| formula | functional | remark | vibrational entropy at 300 K [k_B per atom] | zero-point energy [meV/atom] |
|---|---|---|---|---|
| amorphous Si18Se39S28Te15 | r2SCAN+rVV10 | a learned potential made the glass | 4.43 | 37.5 |
| InZnSiOx glass (In:Zn:Si = 62:25:13) | r2SCAN+rVV10 | a learned potential made the glass | 2.60 | 65.9 |
| amorphous Ge5Te76Se19 | r2SCAN+rVV10 | a learned potential made the glass | 6.01 | 18.1 |
| TaTiGeNbOx glass (Ta:Ti:Ge:Nb = 52:21:20:7) | r2SCAN+rVV10 | a learned potential made the glass | 2.35 | 74.0 |
| non-crystalline Co–Ta–Si (67 at.% Co, 18 at.% Ta and 15 at.% Si) | r²SCAN | a learned potential made the glass; some cells are partly ordered | 3.61 | 37.9 |
| Ge–Si–Sb–Te glass (25 at.% Ge, 7 at.% Si, 20 at.% Sb and 48 at.% Te) | r2SCAN+rVV10 | a learned potential made the glass | 5.46 | 22.4 |
| amorphous Hf60La40 oxynitride with 17% N | r2SCAN+rVV10 | a learned potential made the glass | 2.77 | 60.0 |
| amorphous Fe58Nb16Si16B10 | r²SCAN | a learned potential made the glass | 3.18 | 45.0 |
| indium gallium tin oxide glass (In0.47Ga0.3Sn0.23O1.615) | r2SCAN+rVV10 | a learned potential made the glass | 2.50 | 65.5 |
| AlSiOx glass (Al:Si = 70:30) | r2SCAN+rVV10 | a learned potential made the glass | 1.61 | 95.4 |
| As–Te–S glass (5 at.% As, 45 at.% Te and 50 at.% S) | r2SCAN+rVV10 | a learned potential made the glass | 4.99 | 28.8 |
| AlMgBTiOx glass (Al:Mg:B:Ti = 61:17:14:8) | r2SCAN+rVV10 | a learned potential made the glass | 1.65 | 92.9 |
| non-crystalline Co–Fe–B (59 at.% Co, 31 at.% Fe and 10 at.% B) | r²SCAN | a learned potential made the glass | 3.27 | 42.8 |
| HfMgOx glass (Hf:Mg = 94:6) | r2SCAN+rVV10 | a learned potential made the glass | 2.43 | 67.7 |
| amorphous C61B25H14 at 2.478 g/cm³ | r2SCAN+rVV10 | a learned potential made the glass | 0.630 | 172 |
| amorphous Hf47Si31Zr22 oxynitride with 33% N | r2SCAN+rVV10 | a learned potential made the glass | 2.13 | 79.8 |
| amorphous Zr66Sc22Al6Nb6 oxide | r2SCAN+rVV10 | a learned potential made the glass | 2.16 | 69.9 |
| amorphous Si59Al30Zr11 oxide | r2SCAN+rVV10 | a learned potential made the glass; the cells have voids | 1.76 | 96.8 |
| Si-B-O-N glass (cation ratio Si:B = 69:31, N/(N+O) = 0.15) | r2SCAN+rVV10 | a learned potential made the glass; the cells have voids | 1.59 | 113 |
| TiHfYOx glass (Ti:Hf:Y = 66:19:15) | r2SCAN+rVV10 | a learned potential made the glass | 2.19 | 71.9 |
| amorphous As36Ge5Se59 | r2SCAN+rVV10 | a learned potential made the glass | 4.97 | 26.8 |
| Ga–Ge–As–Se glass (12 at.% Ga, 26 at.% Ge, 31 at.% As and 31 at.% Se) | r2SCAN+rVV10 | a learned potential made the glass | 4.52 | 28.8 |
| amorphous Si56Mg38Al6 oxide | r2SCAN+rVV10 | a learned potential made the glass | 1.77 | 93.9 |
| TaTiScOx glass (Ta:Ti:Sc = 56:37:7) | r2SCAN+rVV10 | a learned potential made the glass | 2.31 | 72.8 |
| silicon germanium oxide glass (Ge/(Si+Ge) = 0.44) | r2SCAN+rVV10 | a learned potential made the glass; the cells have voids | 1.98 | 93.6 |
| amorphous Si91Sr9 oxynitride with 67% N | r2SCAN+rVV10 | a learned potential made the glass | 1.46 | 105 |
| amorphous Hf48Y26Al20Zr6 oxide | r2SCAN+rVV10 | a learned potential made the glass | 2.32 | 69.8 |
| amorphous La38Ti33Zr29 oxide | r2SCAN+rVV10 | a learned potential made the glass | 2.51 | 64.2 |
| AlLiSrOx glass (Al:Li:Sr = 61:20:19) | r2SCAN+rVV10 | a learned potential made the glass | 1.98 | 81.4 |
| AlSiCaOx glass (Al:Si:Ca = 51:29:20) | r2SCAN+rVV10 | a learned potential made the glass | 1.83 | 90.4 |
| amorphous In57Hf25Zn18 oxide | r2SCAN+rVV10 | a learned potential made the glass | 2.69 | 61.1 |
| non-crystalline Ni–Mo–B (50 at.% Ni, 17 at.% Mo and 33 at.% B) | r²SCAN | a learned potential made the glass | 2.77 | 56.3 |